With HSE06 hybrid DFT, we obtain for LaCuOTe [P4/nmm] a valence-band Nv*K* at the HSE06 level of 1.2, a mh* in the lightest direction (HSE06) of 0.35 m0, a mh* in the heaviest direction (HSE06) of 1.99 m0, a minimum vertical separation between the two highest valence bands near the VBM (HSE06) of 0.31 eV, an assured hole Fermi surface complexity factor (HSE06) of 1.2 and an assured m*_DOS,h (HSE06) of 0.54 m0.